DFT results

NaTa₄Ni₂₀Cu₄Te₄ (No. 123) was studied in r²SCAN+rVV10, where its volume of the conventional unit cell (Z = 1) equals 479.8 Å³ and its volume per atom equals 14.54 Å³. Within r²SCAN+rVV10, GaSnSbSe₅ (No. 62) is found to have a volume of the conventional unit cell of 893.8 Å³ and a number of formula units Z of 4. Hf₂W₃N₅ (No. 139) was studied in MACE-MPA-0 (machine-learned potential), where its volume of the conventional unit cell equals 222.8 Å³, its number of atoms in the cell equals 20 and its volume per atom equals 11.14 Å³. V₆₄Si₃₁C₃₂Sb (No. 187) was studied in GGA-PBEsol, where its volume of the conventional unit cell (Z = 1) equals 1417 Å³. Within r²SCAN+rVV10, RbTlPbO₂ (No. 14) is found to have a volume of the conventional unit cell of 434.8 Å³, a number of atoms in the cell of 20 and a volume per atom of 21.74 Å³. Within r²SCAN, Fe13Ti7O30 (P1) is found to have a volume of the conventional unit cell (Z = 1) of 513.5 Å³ and a volume per atom of 10.27 Å³. Within r²SCAN+rVV10, YPS₄ (yttrium thiophosphate) (No. 14) is found to have a volume of the conventional unit cell (24 atoms) of 623.0 Å³. CrCo₅ (No. 65) was studied in GGA-PBEsol (remark: doubtful), where its volume of the conventional unit cell (12 atoms) equals 124.8 Å³. Within GGA-PBEsol, L12 Ag₃Au (No. 221) is found to have a volume of the conventional unit cell of 66.77 Å³ and a number of formula units Z of 1. Within LAK, K₃Ag₃As₂ (No. 166) is found to have a volume of the conventional unit cell (hexagonal axes) of 697.6 Å³, a number of formula units Z of 3 and a volume per atom of 29.07 Å³. Within vdW-DF2, diaspore (aluminium oxide hydroxide) (No. 62) is found to have a volume of the conventional unit cell of 126.9 Å³ and a number of atoms in the cell of 16. VRuAgZn (F-43m) was studied in HSEsol, where its volume of the conventional unit cell equals 227.2 Å³ and its number of formula units Z equals 4. VCuBr₂F (No. 10) was studied in PET-OMat-S (machine-learned potential), where its volume of the conventional unit cell equals 107.5 Å³ and its number of formula units Z equals 1. Pt8CrO4(SO4)7 (P-4) was studied in r²SCAN, where its volume of the conventional unit cell equals 666.2 Å³ and its number of atoms in the cell equals 48. Ni5In2Si6O20 (P-1) was studied in r²SCAN+U, where its volume of the conventional unit cell equals 680.5 Å³, its number of atoms in the cell equals 66 and its volume per atom equals 10.31 Å³. Within GGA-PBEsol, ScTi₄Mn₂ (No. 139) is found to have a volume of the conventional unit cell of 212.5 Å³ and a number of atoms in the cell of 14.